Q: What does SevenNet-l3i5 (machine-learned potential) give for lutetium silver oxide (LuAgO) in P4/nmm?
A: The unit cell volume is 107.2 Å³, the number of atoms in the cell is 6 and the volume per atom is 17.86 Å³.

Task: estimate the r2SCAN result for TiGeO4 in I41/a.
Answer: unit cell volume (24 atoms) 227.2 Å³ and volume per atom 9.465 Å³

Q: What does OFR2 give for PdTeSe in P3m1?
A: The unit cell volume (3 atoms) is 65.24 Å³.

Q: What does r2SCAN give for ScAu2 in I4/mmm?
A: The unit cell volume (6 atoms) is 110.2 Å³.

Task: estimate the LDA result for CsRbBr2 in P4/mmm.
Answer: unit cell volume 134.3 Å³ and number of formula units Z 1

Task: estimate the r2SCAN+D4 result for OH2Cl in Cm.
Answer: unit cell volume 274.9 Å³ and number of atoms in the cell 16

Q: What does r2SCAN give for In3AlN2P2 in Pmm2?
A: The unit cell volume (8 atoms) is 149.5 Å³ and the volume per atom is 18.69 Å³.

Q: What does r2SCAN give for silver aluminum sulfide (AgAlS2) in R3m?
A: The unit cell volume (hexagonal axes, Z = 3) is 221.5 Å³.

Task: estimate the LDA result for InGa2BSb3P in Cm.
Answer: unit cell volume (Z = 2) 389.7 Å³ and volume per atom 24.36 Å³

Q: What does r2SCAN give for PrRh3Ge7 in P4bm?
A: The unit cell volume (Z = 2) is 390.1 Å³ and the volume per atom is 17.73 Å³.

Task: estimate the r2SCAN result for KGe2N3 in Cmc21.
Answer: unit cell volume (Z = 4) 313.2 Å³

Task: estimate the r2SCAN result for Rb2GeBr2I2 in I4/mmm.
Answer: unit cell volume (Z = 2) 554.2 Å³

Task: estimate the MACE-MPA-0 (machine-learned potential) result for barium lead ruthenium oxide (BaPbRu2O6) in I-42m.
Answer: unit cell volume (Z = 2) 262.8 Å³ and volume per atom 13.14 Å³

Task: estimate the LDA result for HgSO4 in Pmn21.
Answer: unit cell volume 146.4 Å³, number of formula units Z 2 and volume per atom 12.20 Å³

Task: estimate the r2SCAN result for intermetallic CaLaGdCu6 in P-6m2.
Answer: unit cell volume (Z = 1) 175.5 Å³

Q: What does PET-OMat-S (machine-learned potential) give for PbGe3Te4 in Cm?
A: The unit cell volume is 484.4 Å³ and the number of formula units Z is 2.